DFT-PBEsol predicts that rhombohedral MgCdZn5S7 [R3m] has a cell volume per atom of 20.4 Å^3/atom.